DFT results

## ZnB4O7 (space group Cmcm), (110) surface, ending in BO over 3 O
DFT-r2SCAN results
surface energy per unit area: 0.63 J/m^2

## Cr2Se3 (space group P-31c), (2-1-12) surface
DFT-r2SCAN results
surface energy per unit area: 0.67 J/m^2

## AgCuAl2S4 (space group I-4), (110) surface
r²SCAN+rVV10 results
surface energy per unit area: 0.96 J/m^2

## half-Heusler MnNiSb, (1 1 0) surface plane
DFT-r2SCAN results
surface energy per unit area: 1.31 J/m^2

## NdCoGaH (space group P4/nmm, no. 129), (1 0 1) surface plane
DFT-r2SCAN results
surface energy per unit area: 1.17 J/m^2

## CaBeO$_2$ (space group P3$_1$21, no. 152), (01$\bar{1}$1) surface plane
DFT-r2SCAN results
surface energy per unit area: 1.42 J/m^2

## PtGeTe (space group Pca2$_1$, no. 29), (0 1 0) surface plane, 12.6 Å film
r²SCAN-L results
remark: doubtful: it includes the strain energy of another functional's geometry
surface energy per unit area: 0.50 J/m^2

## Rh3In (space group Pmmn), (001) surface, 9.5 Å film
PET-MAD-S 1.6 (machine-learned potential) results
surface energy per unit area: 1.66 J/m^2